DFT results

compound; symmetry; method; electrical resistivity due to phonon scattering at 77 K in the Ziman approximation, using r2SCAN with any correction for spin-orbit interaction [μΩ·cm]
Sc3TaRu4; I4/mmm; the Boltzmann equation for a metal (r2SCAN, scaled by Ziman's formula, with PBEsol's spin-orbit correction); 0.74